First-principles data

Compound	Symmetry	Theory	Remark	Photon energy hν at the 1 per micron onset of direct absorption [eV]	Calculated energy difference ΔE (absorption onset minus band gap) [eV]	Photon energy hν at the 10 per micron onset of direct absorption [eV]	589 nm absorption coefficient due to k-conserving transitions [per μm]	Photovoltaic efficiency limit of a 0.5 μm film from direct optical transitions [%]
cesium holmium beryllium sulfide CsHoBeS3	Cmcm, orthorhombic	r2SCAN+rVV10 shifted to the HSE06 gap	4f levels left out	3.61	0.10	4.30	0.00	0.8
C4H14N16O2	P-1, triclinic	r2SCAN+rVV10 shifted to the HSE06 gap	-	4.50	0.00	4.50	0.00	0.0
gadolinium yttrium oxide Gd3YO6	Cmc21, orthorhombic	r2SCAN shifted to the HSE06 gap	-	5.60	0.30	5.96	0.00	0.0
cesium lithium lanthanum iodide Cs2LiLaI6	P-3m1, trigonal	r2SCAN+rVV10 shifted to the HSE06 gap	-	4.17	0.25	4.31	0.00	0.0
C16H18	C2/c, monoclinic	r2SCAN+rVV10 shifted to the HSE06 gap	-	5.11	0.04	5.16	0.00	0.0
α-Cu2P2O7	C2/c, monoclinic	r2SCAN shifted to the HSE06 gap	-	4.35	0.02	4.70	0.00	0.0
calcium bismuth oxide Ca2Bi2O5	P-1, triclinic	r2SCAN shifted to the HSE06 gap	-	3.88	0.13	4.25	0.00	0.1
CdReO4F	C2/m, monoclinic	r2SCAN shifted to the HSE06 gap	-	5.43	0.11	5.58	0.00	0.0